Simulation summary

Task: estimate the GGA-PBEsol result for RuCaSrBaO₆ (space group F4̄3m) (remark: not the ground state).
Answer: conventional cell volume 556.9 Å³, number of atoms in the cell 40 and volume per atom 13.92 Å³

Task: estimate the GGA-PBEsol result for Ru₄YAs₁₂ (space group Im3̄).
Answer: conventional cell volume 609.7 Å³ and number of atoms in the cell 34

Q: What does EAM (force field) give for face-centered cubic aluminum?
A: The conventional cell volume is 65.55 Å³ and the number of atoms in the cell is 4.

Q: What does r²SCAN give for Li2SiAs2 (space group Fdd2)?
A: The conventional cell volume (Z = 8) is 775.2 Å³.

Task: estimate the r2SCAN+rVV10 result for InCu₂LiS₄ (space group I4̄).
Answer: conventional cell volume (16 atoms) 312.8 Å³ and volume per atom 19.55 Å³

Q: What does r²SCAN give for SnCu₂Cs₂S₄ (space group Fddd)?
A: The conventional cell volume is 2149 Å³ and the number of formula units Z is 8.

Task: estimate the HSE result for LaNa₂SbSe₄ (space group P2/m).
Answer: conventional cell volume (Z = 1) 217.2 Å³

Task: estimate the r²SCAN result for Hf₂CP (space group R3m).
Answer: conventional cell volume (hexagonal axes) 232.7 Å³, number of formula units Z 3 and volume per atom 19.39 Å³

Task: estimate the r²SCAN result for NiGe₃ (space group P3̄m1).
Answer: conventional cell volume (80 atoms) 1406 Å³

Task: estimate the HSE result for LaY₃PSbBi₂ (space group Pm).
Answer: conventional cell volume (Z = 1) 238.8 Å³

Task: estimate the r2SCAN+U result for MnCuO₃ (space group P1̄).
Answer: conventional cell volume 96.90 Å³ and number of atoms in the cell 10

Q: What does r²SCAN give for CuCaAs₂O₇ (space group P2₁/c)?
A: The conventional cell volume (44 atoms) is 564.1 Å³.

Q: What does r2SCAN+SOC give for Ti₄O (space group Pm3̄m)?
A: The conventional cell volume is 71.34 Å³ and the number of formula units Z is 1.

Task: estimate the MACE-MPA-0 (machine-learned potential) result for Pb₃Mg₂Se₄Te (space group Imm2).
Answer: conventional cell volume (20 atoms) 723.3 Å³

Q: What does r²SCAN give for bcc iron (space group Im3̄m)?
A: The conventional cell volume (2 atoms) is 23.54 Å³.

Task: estimate the r²SCAN result for Sr₃Si₄ (space group C2/c).
Answer: conventional cell volume (28 atoms) 714.6 Å³ and volume per atom 25.52 Å³